According to r²SCAN+rVV10, EuYCl4 (C2/c) has a distance between the nearest yttrium and chlorine atoms of 2.81 Å and a distance between the nearest europium and chlorine atoms of 2.92 Å.

According to r2SCAN meta-GGA, AgAl3La2 (Fmmm, orthorhombic) has a shortest Al–Al bond length of 2.62 Å, a distance between the nearest silver and aluminum atoms of 2.70 Å and a distance between the nearest lanthanum and silver atoms of 3.33 Å.

According to r2SCAN meta-GGA, In5La3 (Cmcm, orthorhombic) has a shortest In–In bond length of 3.02 Å and a distance between the nearest lanthanum and indium atoms of 3.25 Å.

At the r2SCAN meta-GGA level, Co3Ge (Pm-3m, cubic) shows a shortest Co–Co bond length of 2.54 Å and a distance between the nearest cobalt and germanium atoms of 2.54 Å.

At the r2SCAN meta-GGA level, Ag7Mg2Sr3 (R-3m, rhombohedral) shows a distance between the nearest magnesium and silver atoms of 2.80 Å, a shortest Ag–Ag bond length of 2.90 Å, a distance between the nearest strontium and silver atoms of 3.39 Å and a distance between the nearest strontium and magnesium atoms of 3.43 Å.

At the r2SCAN meta-GGA level, La4Pd2Rh (Cm, monoclinic) shows a distance between the nearest lanthanum and rhodium atoms of 2.88 Å and a distance between the nearest lanthanum and palladium atoms of 2.98 Å.

According to r2SCAN meta-GGA, Cu14MnZn (Amm2, orthorhombic) has a shortest Cu–Cu bond length of 2.52 Å, a distance between the nearest copper and zinc atoms of 2.54 Å and a distance between the nearest manganese and copper atoms of 2.55 Å.

According to r²SCAN+U+rVV10, Cl6KTiTl2 (P-1, triclinic) has a distance between the nearest titanium and chlorine atoms of 2.41 Å, a distance between the nearest potassium and chlorine atoms of 3.01 Å and a distance between the nearest thallium and chlorine atoms of 3.17 Å.

According to r2SCAN meta-GGA, Sr2IrPd3Ge4 (P-4m2) has a distance between the nearest iridium and germanium atoms of 2.51 Å, a distance between the nearest palladium and germanium atoms of 2.51 Å and a distance between the nearest strontium and palladium atoms of 3.27 Å.

At the r²SCAN+U level, Cr3Li4O8V (P2/m, monoclinic) shows a distance between the nearest chromium and oxygen atoms of 1.99 Å, a distance between the nearest vanadium and oxygen atoms of 2.01 Å and a distance between the nearest lithium and oxygen atoms of 2.10 Å.

According to r2SCAN meta-GGA, LaAu3Zn2 (Cmcm) has a distance between the nearest gold and zinc atoms of 2.55 Å and a distance between the nearest lanthanum and gold atoms of 3.17 Å.

At the r2SCAN meta-GGA level, Au5Tb3Zn (Cmcm, orthorhombic) shows a distance between the nearest gold and zinc atoms of 2.67 Å and a distance between the nearest terbium and gold atoms of 2.92 Å.

According to r²SCAN+rVV10, Pu2Te6Tl3U (C2/m, monoclinic) has a distance between the nearest uranium and tellurium atoms of 3.14 Å, a distance between the nearest plutonium and tellurium atoms of 3.15 Å and a distance between the nearest thallium and tellurium atoms of 3.44 Å.

According to r2SCAN meta-GGA, Co2Ge2Sm (I4/mmm, tetragonal) has a distance between the nearest cobalt and germanium atoms of 2.34 Å and a distance between the nearest samarium and germanium atoms of 3.15 Å.

According to r2SCAN meta-GGA, sodium yttrium oxide (NaYO2) (R-3m, rhombohedral) has a distance between the nearest yttrium and oxygen atoms of 2.29 Å and a distance between the nearest sodium and oxygen atoms of 2.52 Å.

At the r²SCAN+rVV10 level, Ag4HfSe4 (I-42m, tetragonal) shows a distance between the nearest hafnium and selenium atoms of 2.54 Å and a distance between the nearest silver and selenium atoms of 2.65 Å.